DFT results

compound & space group & theory & remark & cross-section at the first peak of the O K edge by the Bethe-Salpeter equation [Mb] \\
\hline
scheelite zirconium germanate & - & the Bethe-Salpeter equation for an X-ray absorption spectrum (on r2SCAN's bands) & - & 1.49 \\
BaO$_{3}$Zn$_{2}$ & Immm & the Bethe-Salpeter equation for an X-ray absorption spectrum (on r2SCAN's bands) & at one of O's 2 sites & 1.88 \\